DFT results

β-indium monoselenide / rVV10 / unit cell volume: 247.0 Å³ / number of atoms in the cell: 8
tetragonal ordered Ba0.5Ca0.5TiO3 (P4/mmm, #123) / DFT-PBE / unit cell volume: 123.4 Å³ / number of atoms in the cell: 10 / volume per atom: 12.34 Å³
CN (Pnnm) / DFT-PBEsol / unit cell volume: 49.01 Å³ / number of atoms in the cell: 8
trigonal NaCaCu2P2 (P-3m1, #164) / DFT-r2SCAN / unit cell volume (6 atoms): 111.0 Å³
monoclinic ScGe2SbSe2S3 (Cm, #8) / DFT-HSE06 / unit cell volume: 442.6 Å³ / number of atoms in the cell: 18
trigonal TlCo2RuO6 (P312, #149) / DFT-r2SCAN / unit cell volume (10 atoms): 141.2 Å³ / volume per atom: 14.12 Å³
perovskite samarium chromite / DFT-HSE06 / unit cell volume: 224.8 Å³ / number of atoms in the cell: 20 / volume per atom: 11.24 Å³
hexagonal MnAlB4 (P6/mmm, #191) / DFT-r2SCAN / unit cell volume (6 atoms): 50.16 Å³
Ir4Sb3AsTe4 (Cm) / DFT-PBEsol / unit cell volume (Z = 2): 532.6 Å³
monoclinic Sn2Cr3S8 (C2/m, #12) / MACE-MPA-0 (machine-learned potential) / unit cell volume (26 atoms): 545.6 Å³ / volume per atom: 20.98 Å³
tetragonal CuMgO2 (P4/mmm, #123) / DFT-PBE / unit cell volume (Z = 1): 38.22 Å³
triclinic C7H15NO10Zn (P-1, #2) / r2SCAN+rVV10 / unit cell volume (Z = 2): 567.1 Å³